{"compound": "RbPbPS4", "space_group": "#19", "method": "DFT (r2SCAN)", "powder d [pm/V]": 0.59, "largest d with pump and harmonic polarised alike [pm/V]": 0.80, "Miller ratio [pm/V]": 0.010}
{"compound": "SrTeSe2", "space_group": "#31", "method": "DFT (r2SCAN)", "powder d [pm/V]": 142, "largest d with pump and harmonic polarised alike [pm/V]": 233, "Miller ratio [pm/V]": 0.207}
{"compound": "RbGe3NbO9", "space_group": "#188", "method": "DFT (r2SCAN)", "powder d [pm/V]": 0.11, "largest d with pump and harmonic polarised alike [pm/V]": 0.16, "Miller ratio [pm/V]": 0.011}
{"compound": "hilgardite-1A (Ca2B5O9Cl·H2O)", "space_group": "#1", "method": "DFT (r2SCAN)", "powder d [pm/V]": 0.92, "largest d with pump and harmonic polarised alike [pm/V]": 1.25, "Miller ratio [pm/V]": 0.174}
{"compound": "Ba4SbPO", "space_group": "#107", "method": "DFT (r2SCAN)", "powder d [pm/V]": 17.5, "largest d with pump and harmonic polarised alike [pm/V]": 34.0, "Miller ratio [pm/V]": 0.062}
{"compound": "MgZn7O8", "space_group": "P3m1", "method": "DFT (r2SCAN)", "powder d [pm/V]": 7.39, "largest d with pump and harmonic polarised alike [pm/V]": 15.7, "Miller ratio [pm/V]": 0.259}
{"compound": "Sr2VO3(PO4)", "space_group": "Cm", "method": "DFT (r2SCAN)", "powder d [pm/V]": 4.26, "largest d with pump and harmonic polarised alike [pm/V]": 10.1, "Miller ratio [pm/V]": 0.585}
{"compound": "ordered CdTe0.5Se0.5", "space_group": "#122", "method": "DFT (r2SCAN)", "powder d [pm/V]": 43.0, "largest d with pump and harmonic polarised alike [pm/V]": 58.8, "Miller ratio [pm/V]": 0.192}
{"compound": "Ca2GaAlO5", "space_group": "Ima2", "method": "DFT (r2SCAN)", "powder d [pm/V]": 0.73, "largest d with pump and harmonic polarised alike [pm/V]": 1.16, "Miller ratio [pm/V]": 0.051}